MnBr₂ in No. 164 | r2SCAN | unit-cell volume (3 atoms) 84.33 Å³ | volume per atom 28.11 Å³
TaB2 in P63/mmc | r2SCAN+rVV10 | unit-cell volume 116.3 Å³ | number of atoms in the cell 12
TaVC₂ in No. 166 | PET-OMAD-S (machine-learned potential) | unit-cell volume (hexagonal axes, Z = 3) 118.6 Å³
Al₂Ir₂FeCrTi₂ in No. 115 | r2SCAN | unit-cell volume 111.1 Å³ | number of atoms in the cell 8
SnAl₂Ga₂O₈ in No. 12 | PBE | unit-cell volume 295.3 Å³ | number of atoms in the cell 26
Ca₂SrP₂ in No. 164 | r2SCAN | unit-cell volume (Z = 1) 143.2 Å³ | volume per atom 28.64 Å³
WTiSi₄ in No. 38 | PBE | unit-cell volume 170.1 Å³ | number of atoms in the cell 12
MgCdZn2Te4 in P-4m2 | PBEsol | unit-cell volume 246.1 Å³ | number of formula units Z 1 | volume per atom 30.77 Å³